Ba2MnO4 (I4/mmm); DFT-PBEsol (remark: not the ground state); cell volume 199.3 Å³; number of formula units Z 2
LaIrSiP (P4/nmm); OFR2 (remark: doubtful: the cell isn't fully relaxed); cell volume 157.1 Å³; number of atoms in the cell 8
MgAg2SiS4 (Fmm2); hybrid DFT (HSE06); cell volume 697.3 Å³; number of atoms in the cell 32
MgRhGe2 (Cmcm); DFT (r2SCAN); cell volume 264.6 Å³; number of atoms in the cell 16
Zr2V3Al (R-3m); r²SCAN+SOC; cell volume (hexagonal axes, Z = 3) 303.8 Å³
Lu3In3Se2S4 (P1); SOGGA; cell volume (Z = 1) 289.1 Å³
MoCr7 (R-3m); DFT (r2SCAN); cell volume (hexagonal axes) 640.3 Å³; number of atoms in the cell 48
Zr2Ag (I4/mmm); HSEsol; cell volume (6 atoms) 124.8 Å³
TiNb3Ru4 (Cmmm); SevenNet-l3i5 (machine-learned potential); cell volume 251.2 Å³; number of atoms in the cell 16; volume per atom 15.70 Å³
Hf2NbGe (P4/mmm); hybrid DFT (HSE06); cell volume (Z = 1) 76.15 Å³; volume per atom 19.04 Å³
CaCu2SiSe2Te2 (C2); PET-MAD-S 1.6 (machine-learned potential); cell volume 412.2 Å³; number of formula units Z 2
GdAg24InAl6F48 (P-1); r²SCANh; cell volume (Z = 1) 1082 Å³
Mn2Ni4InSn (I4_1/amd); DFT (r2SCAN); cell volume 436.5 Å³; number of atoms in the cell 32; volume per atom 13.64 Å³
CaTl2Bi (Fm-3m); DFT-PBEsol; cell volume 466.6 Å³; number of atoms in the cell 16; volume per atom 29.16 Å³
K2P2S6 (Immm); DFT (r2SCAN); cell volume 531.2 Å³; number of atoms in the cell 20; volume per atom 26.56 Å³
BaSrTi2O6 (Cm); PET-MAD-S 1.6 (machine-learned potential); cell volume (20 atoms) 249.5 Å³
B1 aluminum arsenide; DFT (r2SCAN); cell volume (Z = 4) 145.4 Å³
Pb2SeS (P4/mmm); OFR2; cell volume 108.9 Å³; number of formula units Z 1
PtTeS4 (P-1); HSE06+D3(BJ); cell volume 122.9 Å³; number of atoms in the cell 6
AuPt (Pmmn); DFT-PBEsol; cell volume 63.83 Å³; number of atoms in the cell 4
BaPdTe (F-43m); r²SCAN-L; cell volume 366.3 Å³; number of formula units Z 4; volume per atom 30.52 Å³
MgCNi3 (Pm-3m); MACE-MPA-0 (machine-learned potential); cell volume (5 atoms) 55.35 Å³; volume per atom 11.07 Å³
TiPdZnIn (F-43m); r²SCAN+D3(BJ)-ATM+SOC; cell volume 259.1 Å³; number of atoms in the cell 16; volume per atom 16.20 Å³
Ti2BiSb3 (Fmm2); DFT-PBEsol; cell volume (Z = 4) 518.2 Å³